Calculated properties

SrPt4P6 [C2/c, #15] was studied in r2SCAN + SOC (remark: The undoped crystal's own electrons and holes change the coefficient by 10 μV/K or more up to 10¹⁸ per cm³ at 600 K and up to 10¹⁹ at 900 K, and the second set's often at heavier doping and lower temperature too. Those values, of which some even have their sign reversed, hang on the gap, and on giving electrons and holes the same relaxation time. r2SCAN usually makes a gap too narrow. HSE06 gives these bands a gap of 0.84 eV), where its σ/τ (undoped, best-conducting axis, 300 K) equals 5.6e-05 ×10¹⁸ per Ω m s, its σ/τ (undoped, best-conducting axis, 600 K) equals 0.042 ×10¹⁸ per Ω m s, its σ/τ (undoped, best-conducting axis, 900 K) equals 0.48 ×10¹⁸ per Ω m s, its second-highest principal conductivity over scattering time at room temperature without doping equals 4.2e-05 ×10¹⁸ per Ω m s, its second-highest principal conductivity over scattering time at 600 K without doping equals 0.033 ×10¹⁸ per Ω m s and its second-highest principal conductivity over scattering time at 900 K without doping equals 0.38 ×10¹⁸ per Ω m s. Substitutional Zn on the Ga site neighboring an As-site vacancy in CuAu-I ordered InGaAs2 [P-4m2, #115] (ordered alloy) was studied in hybrid DFT (HSE06), where its binding energy for (Zn_{Ga}–V_{As})^2+ from Zn_{Ga}^- + V_{As}^+ + 2 h⁺ (positive if bound) equals 0.75 eV and its binding energy for (Zn_{Ga}–V_{As})^0 from Zn_{Ga}^- + V_{As}^+ (positive if bound) equals 0.67 eV. Within DFT (r2SCAN), η-carbide W6Fe6C is found to have an unscreened Drude plasma frequency ħω_p of 2.28 eV, a localized surface plasmon resonance quality factor −ε_1/ε_2 at 633 nm of 0.09, a solar absorptance at zero transmittance of 37 %, a daylight transmittance of a 10 nm film of 17 % and a mean imaginary dielectric constant ε₂ due to interband transitions at wavelengths of 800 to 2500 nm of 62. Within DFT (r2SCAN), a Zr2Ag(001) slab [I4/mmm, #139] (top layer a half layer of Ag, then Zr) is found to have an out-of-plane displacement of outer silver atoms (positive away from the slab centre) of -0.09 Å. Within r2SCAN+rVV10, ZrTe3 [P2_1/m, #11] is found to have a largest phonon frequency in the Brillouin zone of 219 1/cm, an average phonon frequency ⟨ω⟩ of 117 1/cm, a θ_D (from mean phonon frequency) of 224 K, a largest phonon band gap of 0 1/cm, a zero-point energy (ZPE) of 21.8 meV per atom and a constant-volume specific heat (Cv, 298 K) of 0.204 kJ/(kg K). Ca2RhIn [Cm] was studied in r2SCAN+rVV10, where its elastic modulus c46 equals 10.6 GPa. Within DFT (r2SCAN), Ti3Ni2Au3 [P-62m, #189] is found to have an incompressibility of 166 GPa. defect chalcopyrite HgGa2S4 (absolute temperature 600 K) was studied in DFT (r2SCAN), where its κ_ph ∥ a equals 1.1 W/m-K, its κ_ph ∥ b equals 1.1 W/m-K and its lattice part of the thermal conductivity along c equals 1.1 W/m-K.